Simulation summary

r2SCAN meta-GGA predicts that amorphous Se<sub>0.61</sub>Ge<sub>0.21</sub>As<sub>0.18</sub> (remark: a learned potential made the glass) has a static relative permittivity ε<sub>r</sub> of 9.087. r2SCAN meta-GGA gives amorphous B57Si23Al20 oxide (remark: a learned potential made the glass) a static relative permittivity ε<sub>r</sub> of 4.315. r2SCAN meta-GGA gives amorphous Se<sub>0.45</sub>S<sub>0.4</sub>Te<sub>0.1</sub>As<sub>0.05</sub> (remark: a learned potential made the glass) a static relative permittivity ε<sub>r</sub> of 9.59. r2SCAN meta-GGA predicts that amorphous In67Al33 oxide (remark: a learned potential made the glass) has a static relative permittivity ε<sub>r</sub> of 13.757. r2SCAN meta-GGA gives amorphous Ta76Zr24 oxide (remark: a learned potential made the glass) a static relative permittivity ε<sub>r</sub> of 19.993. r2SCAN meta-GGA predicts that amorphous Se<sub>0.54</sub>Si<sub>0.46</sub> (remark: a learned potential made the glass) has a static relative permittivity ε<sub>r</sub> of 7.503. r2SCAN meta-GGA gives amorphous As<sub>0.48</sub>Se<sub>0.26</sub>Te<sub>0.18</sub>Si<sub>0.08</sub> (remark: a learned potential made the glass) a static relative permittivity ε<sub>r</sub> of 13.266. r2SCAN meta-GGA gives amorphous Zn64Al36 oxide (remark: a learned potential made the glass) a static relative permittivity ε<sub>r</sub> of 9.837. r2SCAN meta-GGA predicts that amorphous Te<sub>0.56</sub>Ge<sub>0.28</sub>Se<sub>0.16</sub> (remark: a learned potential made the glass) has a static relative permittivity ε<sub>r</sub> of 18.237. r2SCAN meta-GGA predicts that amorphous Al<sub>0.62</sub>Si<sub>0.29</sub>Hf<sub>0.09</sub>O<sub>x</sub> (remark: a learned potential made the glass) has a static relative permittivity ε<sub>r</sub> of 7.258. r2SCAN meta-GGA gives amorphous silicon yttrium magnesium oxynitride (Si<sub>0.66</sub>Y<sub>0.28</sub>Mg<sub>0.06</sub>O<sub>0.863</sub>N<sub>0.625</sub>) (remark: a learned potential made the glass) a static relative permittivity ε<sub>r</sub> of 11.098. r2SCAN meta-GGA gives amorphous Ta<sub>0.61</sub>Y<sub>0.21</sub>Si<sub>0.18</sub>O<sub>x</sub> (remark: a learned potential made the glass) a static relative permittivity ε<sub>r</sub> of 13.018. r²SCAN+rVV10 predicts that amorphous Ge20Te45S35 (remark: a learned potential made the glass; the alloy has partly unmixed) has a total static dielectric constant of 19.1. r2SCAN meta-GGA predicts that amorphous zinc indium oxide (In/(Zn+In) = 0.43) (remark: a learned potential made the glass) has a static relative permittivity ε<sub>r</sub> of 15.353. r2SCAN meta-GGA gives amorphous In94Zn6 oxide (remark: a learned potential made the glass) a static relative permittivity ε<sub>r</sub> of 16.040. r2SCAN meta-GGA gives amorphous aluminum hafnium oxynitride (Al<sub>0.62</sub>Hf<sub>0.38</sub>O<sub>1.25</sub>N<sub>0.293</sub>) (remark: a learned potential made the glass) a static relative permittivity ε<sub>r</sub> of 13.2. r2SCAN meta-GGA gives amorphous Hf<sub>0.79</sub>Al<sub>0.21</sub>O<sub>x</sub> (remark: a learned potential made the glass) a static relative permittivity ε<sub>r</sub> of 16.111. r2SCAN meta-GGA predicts that amorphous In48Zn26Zr26 oxide (remark: a learned potential made the glass) has a static relative permittivity ε<sub>r</sub> of 17.389. r2SCAN meta-GGA gives amorphous Si<sub>0.7</sub>W<sub>0.15</sub>Zr<sub>0.15</sub>O<sub>x</sub> (remark: a learned potential made the glass) a static relative permittivity ε<sub>r</sub> of 6.579. r2SCAN meta-GGA gives amorphous Si55Y25Al20 oxide (remark: a learned potential made the glass) a static relative permittivity ε<sub>r</sub> of 7.847. r2SCAN meta-GGA predicts that amorphous Al<sub>0.55</sub>Si<sub>0.32</sub>Ti<sub>0.13</sub>O<sub>x</sub> (remark: a learned potential made the glass) has a static relative permittivity ε<sub>r</sub> of 7.501. r2SCAN meta-GGA predicts that amorphous Te<sub>0.52</sub>Si<sub>0.25</sub>Ge<sub>0.23</sub> (remark: a learned potential made the glass) has a static relative permittivity ε<sub>r</sub> of 17.472. r2SCAN meta-GGA predicts that amorphous Zn<sub>0.42</sub>In<sub>0.3</sub>Mg<sub>0.28</sub>O<sub>x</sub> (remark: a learned potential made the glass) has a static relative permittivity ε<sub>r</sub> of 13.009. r2SCAN meta-GGA gives amorphous Hf<sub>0.93</sub>Ta<sub>0.07</sub>O<sub>x</sub> (remark: a learned potential made the glass) a static relative permittivity ε<sub>r</sub> of 20.4. r2SCAN meta-GGA predicts that amorphous Te<sub>0.45</sub>Sb<sub>0.28</sub>Ge<sub>0.21</sub>Si<sub>0.06</sub> (remark: a learned potential made the glass) has a static relative permittivity ε<sub>r</sub> of 30.323. r2SCAN meta-GGA gives amorphous As32Ge18Se31S19 (remark: a learned potential made the glass) a static relative permittivity ε<sub>r</sub> of 9.218. r2SCAN meta-GGA predicts that amorphous Hf50Ti26Si24 oxide (remark: a learned potential made the glass) has a static relative permittivity ε<sub>r</sub> of 15.830. r2SCAN meta-GGA gives amorphous In<sub>0.31</sub>Si<sub>0.27</sub>Zn<sub>0.23</sub>Sn<sub>0.19</sub>O<sub>x</sub> (remark: a learned potential made the glass) a static relative permittivity ε<sub>r</sub> of 10.971. r2SCAN meta-GGA predicts that amorphous As28Sb6Te52Se14 (remark: a learned potential made the glass) has a static relative permittivity ε<sub>r</sub> of 22.303. r2SCAN meta-GGA predicts that amorphous Zr<sub>0.37</sub>Y<sub>0.33</sub>La<sub>0.3</sub>O<sub>x</sub> (remark: a learned potential made the glass) has a static relative permittivity ε<sub>r</sub> of 22.621. r2SCAN meta-GGA predicts that amorphous La<sub>0.68</sub>Si<sub>0.23</sub>Hf<sub>0.09</sub>O<sub>x</sub> (remark: a learned potential made the glass) has a static relative permittivity ε<sub>r</sub> of 19.237. r2SCAN meta-GGA gives amorphous Hf67Ti18Al15 oxide (remark: a learned potential made the glass) a static relative permittivity ε<sub>r</sub> of 19.189.